First-principles data

* Mg6As3P (P-3m1), temperature: 900, bands: hse06, carriers: electrons, doping: 19: phonons at Γ and the response to a field (r2SCAN+rVV10) static permittivity, as AMSET was given it 21.7, polar phonon's effective energy 32 meV
* HgMgTe₂ (R3m): phonons at Γ and the response to a field (r2SCAN+rVV10) static permittivity, as AMSET was given it 13.3, polar phonon's effective energy 15 meV
* TaCu₃Te₃Se (R3m), temperature: 600, bands: hse06, carriers: holes, doping: 19: phonons at Γ and the response to a field (r2SCAN+rVV10) static permittivity, as AMSET was given it 8.6, polar phonon's effective energy 20 meV
* Ga₂InRu (P2₁/c), temperature: 300, carriers: holes, doping: 19: phonons at Γ and the response to a field (r2SCAN+rVV10) static permittivity, as AMSET was given it 32.3, polar phonon's effective energy 28 meV